Simulation summary

tetragonal ordered Cu2CdSn0.875Si0.125Te4 (I-42m, No. 121) | r²SCAN+rVV10 | density: 6.03 g/cm³ | energy above competing phases: 14 meV/atom | cohesive energy: 3.12 eV/atom
amorphous Zr50Pt35P15 | r²SCAN (remark: a learned potential made the glass) | density: 10.4 g/cm³
glassy (ZnO)0.63(SnO2)0.37 | r²SCAN+rVV10 (remark: a learned potential made the glass) | density: 6.165 g/cm³ | Young's modulus: 115.232 GPa | mean coordination of the cations: 4.934 | mean bond length: 2.029 Å | formation energy: -1.664 eV/atom
cubic YHfCo4 (F-43m, No. 216) | r²SCAN | density: 9.65 g/cm³
glassy Ge5Si14Se81 | r²SCAN+rVV10 (remark: a learned potential made the glass) | density: 3.86 g/cm³
Li16Mn7HfTe8O48 (R3) | r²SCAN+U | density: 5.35 g/cm³ | energy above competing phases: 71 meV/atom
monoclinic Bi2NiS5 (P2/m, No. 10) | r²SCAN+rVV10 | density: 5.96 g/cm³ | energy above competing phases: 111 meV/atom | cohesive energy: 3.52 eV/atom | states at Fermi level: 0.09 per eV per atom
rhombohedral AuSn4Sb (R-3m, No. 166) | r²SCAN | density: 7.817 g/cm³ | mean distance to the nearest neighbour: 2.946 Å | lattice constant a: 4.322 Å | lattice constant c: 31.27 Å | mean distance from Sn to its 3 nearest neighbours: 2.946 Å
orthorhombic Sr2Pt3 (Cmce, No. 64) | r²SCAN | density: 10.89 g/cm³ | energy above competing phases: -16 meV/atom | cohesive energy: 5.07 eV/atom | states at Fermi level: 0.26 per eV per atom
tetragonal Sr2In7Sn (P-4m2, No. 115) | r²SCAN (remark: elastically unstable) | density: 6.13 g/cm³
tetragonal Sc2CuAu (P4/mmm, No. 123) | r²SCAN+rVV10 | density: 8.06 g/cm³ | cohesive energy: 4.65 eV/atom | states at Fermi level: 0.648 per eV per atom
glassy In12Ge11Te77 | r²SCAN+rVV10 (remark: a learned potential made the glass) | density: 5.70 g/cm³